| crystal | theory | remark | binding energy [meV/Å²] | spacing [Å] | interface dipole [eV] |
|---|---|---|---|---|---|
| SnSe2/WSeTe heterobilayer | r²SCAN+rVV10 | unreliable, as it has next to no gap | 15.6 | 3.68 | 0.392 |